rhombohedral NaSc₆OsBr₁₂ (R-3, No. 148) / r2SCAN / net moment: 0.00 μB/formula unit
monoclinic Bi₃SbS₆ (P2₁/m, No. 11) / r²SCAN+D4 / net moment per formula unit: 0.00 μB
ottemannite tin sesquisulfide / HSE06+D3 / total magnetic moment per formula unit: 0.00 μB
orthorhombic CdFeCoO₄ (Imma, No. 74) / PBE+U / net moment per formula unit: 0.00 μB